Task: estimate the revPBE result for beta-LiGaO$_{2}$.
Answer: volume of the conventional unit cell 184.3 Å³ and number of atoms in the cell 16

Task: estimate the WC result for MoGa2Al in I4/mmm.
Answer: volume of the conventional unit cell 118.9 Å³ and number of formula units Z 2

Q: What does DFT (LDA) give for CdZn$_{2}$Te$_{3}$ in P3m1, #156?
A: The volume of the conventional unit cell (12 atoms) is 354.7 Å³.

Q: What does DFT-r2SCAN give for Mg$_{30}$ZnAlO$_{32}$ in P4/mmm, #123?
A: The volume of the conventional unit cell (Z = 1) is 600.3 Å³.

Q: What does r2SCAN+rVV10 give for Pt2SSeTe2 in R3m?
A: The volume of the conventional unit cell (hexagonal axes) is 408.9 Å³ and the number of formula units Z is 3.

Q: What does r2SCAN+rVV10 give for AuCu$_{2}$Zn in I-4m2, #119?
A: The volume of the conventional unit cell (8 atoms) is 106.7 Å³.

Task: estimate the DFT-r2SCAN result for NaNCO in R3m, #160.
Answer: volume of the conventional unit cell (hexagonal axes) 165.5 Å³ and number of formula units Z 3

Task: estimate the DFT-r2SCAN result for Na$_{8}$CdSb$_{2}$O$_{10}$ in P-1, #2.
Answer: volume of the conventional unit cell 256.2 Å³, number of formula units Z 1 and volume per atom 12.20 Å³

Task: estimate the DFT-r2SCAN result for Cu$_{6}$PNbS$_{8}$ in P-4m2, #115.
Answer: volume of the conventional unit cell (Z = 1) 345.5 Å³

Task: estimate the optB88-vdW result for Ga5N2As3 in I-4m2.
Answer: volume of the conventional unit cell 367.9 Å³, number of atoms in the cell 20 and volume per atom 18.39 Å³

Q: What does r2SCAN+rVV10 give for U$_{2}$PtSb$_{4}$ in P-4m2, #115?
A: The volume of the conventional unit cell is 180.5 Å³, the number of atoms in the cell is 7 and the volume per atom is 25.78 Å³.

Task: estimate the DFT-r2SCAN result for CaAgF$_{4}$ in I4/mcm, #140.
Answer: volume of the conventional unit cell (24 atoms) 328.1 Å³

Task: estimate the DFT-PBEsol result for LiVF$_{3}$ in R-3, #148.
Answer: volume of the conventional unit cell (hexagonal axes, 30 atoms) 304.2 Å³

Q: What does SCAN give for ScCuCo$_{2}$S$_{4}$ in P4/mmm, #123 (remark: doubtful)?
A: The volume of the conventional unit cell (Z = 1) is 127.4 Å³.

Q: What does DFT-PBEsol give for GeCu3O4 in Pc?
A: The volume of the conventional unit cell is 188.2 Å³, the number of formula units Z is 2 and the volume per atom is 11.76 Å³.

Q: What does DFT-PBEsol give for shandite-type Co$_{3}$In$_{2}$S$_{2}$?
A: The volume of the conventional unit cell (hexagonal axes, Z = 3) is 317.8 Å³.

Task: estimate the r2SCAN+rVV10 result for Bi$_{3}$SbS$_{6}$ in P2$_{1}$/m, #11.
Answer: volume of the conventional unit cell 508.2 Å³ and number of formula units Z 2

Q: What does DFT-r2SCAN give for BeZn$_{3}$Te$_{4}$ in P3m1, #156?
A: The volume of the conventional unit cell (8 atoms) is 216.9 Å³.

Q: What does DFT-PBEsol give for InNbC$_{2}$ in P6$_{3}$mc, #186?
A: The volume of the conventional unit cell is 120.5 Å³, the number of formula units Z is 2 and the volume per atom is 15.06 Å³.

Task: estimate the r2SCAN+U result for MgSnVF$_{6}$ in P-31c, #163.
Answer: volume of the conventional unit cell 254.0 Å³ and number of atoms in the cell 18

Task: estimate the r2SCAN+rVV10 result for Pt$_{4}$H in Pm-3m, #221.
Answer: volume of the conventional unit cell (Z = 1) 63.45 Å³

Q: What does DFT-r2SCAN give for GaAsO$_{4}$ in Pna2$_{1}$, #33?
A: The volume of the conventional unit cell (Z = 4) is 407.0 Å³.

Q: What does PBE+D3(BJ) give for ZrSnS$_{3}$Se in P3m1, #156?
A: The volume of the conventional unit cell (Z = 1) is 138.1 Å³.

Q: What does DFT-PBEsol give for PbSi7C4Ge4 in P3m1?
A: The volume of the conventional unit cell is 247.3 Å³ and the number of formula units Z is 1.